Computed values

When Cr3N (11-20) (space group P6322) (4.6-Å-thick slab) is calculated with DFT (r2SCAN), the average distance from each atom to its closest neighbor is 1.902 Å, the separation of the film's two opposite outermost atomic planes is 3.289 Å and the smallest interatomic separation is 1.846 Å.
We ran DFT (r2SCAN) on GeSn (space group Pmma) and found that its calculated density is 5.508 g cm⁻³, its average distance from each atom to its closest neighbor is 2.599 Å, its unit cell dimension a is 4.311 Å, its cell length b is 4.337 Å, its length of lattice vector c is 6.171 Å and its average distance from the Ge site to its 4 nearest neighbors is 2.599 Å.
We ran r2SCAN + SOC on electrons in BeZnSi2As4 (space group I-4) and found that its absolute Seebeck coefficient S(T = 600 K) at doping level N = 1e+18 cm⁻³ is -598 μV K⁻¹, its absolute Seebeck coefficient S(T = 600 K) at doping level N = 1e+19 cm⁻³ is -401 μV K⁻¹, its absolute Seebeck coefficient S(T = 600 K) at doping level N = 1e+20 cm⁻³ is -213 μV K⁻¹ and its absolute Seebeck coefficient S(T = 600 K) at doping level N = 1e+21 cm⁻³ is -79 μV K⁻¹.
When CaV2Se4 (space group Pnma) is calculated with DFT (r2SCAN) (remark: doubtful: two programs disagree under PBEsol), the largest single-site spin moment (m_max) is 2.046 Bohr magnetons.
When KBS2 (space group R-3c) is calculated with hybrid DFT (HSE06), the calculated band-gap energy is 3.76 eV.
When UIrAl (space group P-62m) is calculated with DFT (r2SCAN), the nearest-neighbour Ir–Al distance is 2.61 Å and the nearest-neighbour U–Ir distance is 2.91 Å.
We ran DFT (r2SCAN) on BiSc(BO3)2 (space group R-3) and found that its static relative permittivity is 20.0.
When GeSi10C (space group P3m1) is calculated with SG4, the softest optical mode frequency at q = 0 (negative if unstable) is 59.85 cm⁻¹.